Computed values

Cs(O2)4 (Immm, no. 71) was studied in r2SCAN+rVV10 shifted to the HSE06 gap, where its calculated onset above band gap equals 0.11 eV, its onset of direct absorption at 10 per μm equals 1.78 eV and its efficiency of an ideal solar cell 0.5 μm thick by direct absorption equals 27.0 %. CuUCl6 (C2/m, no. 12) was studied in r2SCAN+rVV10 shifted to the HSE06 gap, where its calculated onset above band gap equals 0.16 eV, its onset of direct absorption at 10 per μm equals 1.81 eV and its efficiency of an ideal solar cell 0.5 μm thick by direct absorption equals 25.4 %. Within r2SCAN+rVV10 shifted to the HSE06 gap, tetradymite (Bi14Te13S8) (R-3) is found to have a calculated onset above band gap of 0.38 eV, an onset of direct absorption at 10 per μm of 1.73 eV, a direct absorption at 589 nm of 36 per μm and an efficiency of an ideal solar cell 0.5 μm thick by direct absorption of 21.2 %. Na3UNp2N6 (C2/m, no. 12) was studied in r2SCAN shifted to the HSE06 gap, where its calculated onset above band gap equals 0.31 eV, its onset of direct absorption at 10 per μm equals 0.97 eV, its direct absorption at 589 nm equals 12 per μm and its efficiency of an ideal solar cell 0.5 μm thick by direct absorption equals 11.5 %. LiBiIn4S8 (R3m, no. 160) was studied in r2SCAN shifted to the HSE06 gap, where its calculated onset above band gap equals 1.27 eV, its onset of direct absorption at 10 per μm equals 2.91 eV, its direct absorption at 589 nm equals 1.4 per μm and its efficiency of an ideal solar cell 0.5 μm thick by direct absorption equals 6.0 %. Na2AcAlH8 (P2/m, no. 10) was studied in r2SCAN shifted to the HSE06 gap, where its calculated onset above band gap equals 1.43 eV, its onset of direct absorption at 10 per μm equals 4.35 eV, its direct absorption at 589 nm equals 0.00 per μm and its efficiency of an ideal solar cell 0.5 μm thick by direct absorption equals 4.5 %. Within r2SCAN+rVV10 shifted to the HSE06 gap, Au3Sb2F18 (P2_1/c, no. 14) is found to have a calculated onset above band gap of 0.00 eV, an onset of direct absorption at 10 per μm of 2.70 eV, a direct absorption at 589 nm of 0.00 per μm and an efficiency of an ideal solar cell 0.5 μm thick by direct absorption of 4.7 %. Within r2SCAN shifted to the HSE06 gap + SOC, CdTe (R-3m, no. 166) is found to have a calculated onset above band gap of 0.55 eV, an onset of direct absorption at 10 per μm of 2.58 eV, a direct absorption at 589 nm of 1.5 per μm and an efficiency of an ideal solar cell 0.5 μm thick by direct absorption of 16.2 %. Ag5ClF4 (I4/m, no. 87) was studied in r2SCAN shifted to the HSE06 gap, where its calculated onset above band gap equals 1.36 eV, its onset of direct absorption at 10 per μm equals 3.63 eV, its direct absorption at 589 nm equals 0.26 per μm and its efficiency of an ideal solar cell 0.5 μm thick by direct absorption equals 6.8 %. Within r2SCAN+rVV10 shifted to the HSE06 gap, BaSrTeSe (R3m, no. 160) is found to have a calculated onset above band gap of 0.55 eV, an onset of direct absorption at 10 per μm of 3.17 eV, a direct absorption at 589 nm of 0.00 per μm and an efficiency of an ideal solar cell 0.5 μm thick by direct absorption of 3.9 %. Within r2SCAN+U shifted to the HSE06 gap, Li2Fe2TiO5 (P1, no. 1) is found to have a calculated onset above band gap of 0.27 eV, an onset of direct absorption at 10 per μm of 2.56 eV, a direct absorption at 589 nm of 0.36 per μm and an efficiency of an ideal solar cell 0.5 μm thick by direct absorption of 16.7 %. NaLiRuF6 (C2/c, no. 15) was studied in r2SCAN shifted to the HSE06 gap, where its calculated onset above band gap equals 0.02 eV, its onset of direct absorption at 10 per μm equals 6.12 eV, its direct absorption at 589 nm equals 0.00 per μm and its efficiency of an ideal solar cell 0.5 μm thick by direct absorption equals 3.9 %. Within r2SCAN+rVV10 shifted to the HSE06 gap, Fr4CdAs2 (R-3m, no. 166) is found to have a calculated onset above band gap of 0.99 eV, an onset of direct absorption at 10 per μm of 2.29 eV, a direct absorption at 589 nm of 7.7 per μm and an efficiency of an ideal solar cell 0.5 μm thick by direct absorption of 9.2 %. Cd4Te3Se (Pmm2, no. 25) was studied in r2SCAN+rVV10 shifted to the HSE06 gap, where its calculated onset above band gap equals 0.09 eV, its onset of direct absorption at 10 per μm equals 2.85 eV, its direct absorption at 589 nm equals 5.3 per μm and its efficiency of an ideal solar cell 0.5 μm thick by direct absorption equals 29.9 %. Within r2SCAN+rVV10 shifted to the HSE06 gap, Ba2As2Te5 (P2_1, no. 4) is found to have a calculated onset above band gap of 0.07 eV, an onset of direct absorption at 10 per μm of 1.17 eV, a direct absorption at 589 nm of 30 per μm and an efficiency of an ideal solar cell 0.5 μm thick by direct absorption of 21.9 %. Within r2SCAN shifted to the HSE06 gap, CsRb3Mg2Sn2 (Pm, no. 6) is found to have a calculated onset above band gap of 0.39 eV, an onset of direct absorption at 10 per μm of 1.49 eV, a direct absorption at 589 nm of 56 per μm and an efficiency of an ideal solar cell 0.5 μm thick by direct absorption of 11.2 %.